SnTa3Se6 (P63/mcm) by DFT (r2SCAN) → selenium 4p band centre (filled states only, Fermi level at zero) -3.67 eV
U3HfSb5 (No. 193) by r²SCAN+rVV10 → antimony 5s band centre (filled states only, Fermi level at zero) -9.69 eV, Sb 5p orbital occupancy per atom 3.3, antimony 5p band centre (filled states only, Fermi level at zero) -3.03 eV
LaAuSbS (R-3m) by r²SCAN+rVV10 → antimony 5s band centre (filled states only, Fermi level at zero) -9.67 eV, Sb 5p orbital occupancy per atom 3.5, antimony 5p band centre (filled states only, Fermi level at zero) -3.36 eV, S 3p orbital occupancy per atom 4.5, sulfur 3p band centre (filled states only, Fermi level at zero) -3.40 eV
Ca2Ni4SnAs3 (No. 115) by DFT (r2SCAN) → arsenic 4s band centre (filled states only, Fermi level at zero) -11.80 eV, As 4p orbital occupancy per atom 4.1, arsenic 4p band centre (filled states only, Fermi level at zero) -4.08 eV
InSb-IV (Cmcm) by r²SCAN+rVV10 → antimony 5p band centre (filled states only, Fermi level at zero) -2.94 eV
Pt4GaBi5 (C2/m) by DFT (r2SCAN) → bismuth 6s band centre (filled states only, Fermi level at zero) -10.92 eV, Bi 6p orbital occupancy per atom 3.0, bismuth 6p band centre (filled states only, Fermi level at zero) -3.09 eV
Na3BaYb2BiSb2 (Amm2) by r²SCAN+rVV10 → bismuth 6s band centre (filled states only, Fermi level at zero) -10.90 eV, Bi 6p orbital occupancy per atom 4.5, bismuth 6p band centre (filled states only, Fermi level at zero) -2.29 eV, Sb 5s orbital occupancy per atom 1.5, antimony 5s band centre (filled states only, Fermi level at zero) -9.23 eV, Sb 5p orbital occupancy per atom 4.3
GeTaTe6 (No. 12) by r²SCAN+rVV10 → tellurium 5s band centre (filled states only, Fermi level at zero) -11.67 eV, Te 5p orbital occupancy per atom 4.1, tellurium 5p band centre (filled states only, Fermi level at zero) -3.43 eV
Ba2SnBiAs (No. 11) by r²SCAN+rVV10 → bismuth 6s band centre (filled states only, Fermi level at zero) -10.88 eV, Bi 6p orbital occupancy per atom 4.0, bismuth 6p band centre (filled states only, Fermi level at zero) -2.06 eV, As 4s orbital occupancy per atom 1.7, arsenic 4s band centre (filled states only, Fermi level at zero) -10.11 eV, As 4p orbital occupancy per atom 4.6
Ag3Sn3Se8 (No. 166) by r²SCAN+rVV10 → selenium 4p band centre (filled states only, Fermi level at zero) -2.99 eV